Hf3Pt (Pm-3n); PET-OMat-S (machine-learned potential); bulk modulus 136 GPa
zincblende SiGe (F-43m), (F_{i}–B_{Ge}) defect complex, ordered alloy structure; HSE (remark: B_Ge–F_i can rearrange into a lower defect; shallow levels aren't counted); lowest stable charge -2 e
Rb2NdSmS4 (P2/m); r²SCAN+rVV10 shifted to the HSE06 gap; refractive index at 589 nm (perpendicular to the ab plane) 2.18; refractive index at 589 nm (along b) 2.31; refractive index at 589 nm (along a) 2.31
GaAl4P5 (Imm2), Al vacancy, site 4d at 0 0.4 0, in the growth that favours it most; r²SCAN with HSE06 band edges (remark: further charges may be stable); formation energy with Fermi level in mid gap 3.59 eV
Ca4HgCl8 (C2/m); r²SCAN+rVV10; energy above hull 53 meV/atom; cohesive energy 4.08 eV/atom; density 2.82 g/cm³; formation energy with spin-orbit coupling -2.532 eV/atom
Heusler Cu2MnIn, (1 1 1)-oriented surface, terminated by Mn over Cu and, on the other side, terminated by Cu over In; r²SCAN; mean surface energy 1.47 J/m²; mean tensile surface stress averaged over directions 0.4 N/m
As2S3 (arsenic trisulfide) (P2_1/m); DD-r²SCANH; calculated smallest direct gap 1.286 eV [observed: As2S3 (phase not stated): smallest direct gap 2.9 eV (single crystal, optical absorption and reflectivity)]
glassy Ge0.33Sb0.17Te0.22S0.28; r²SCAN with HSE06's shift (remark: a learned potential made the glass; this method failed a lab check: Tauc gap, between like materials); calculated Tauc gap 0.577 eV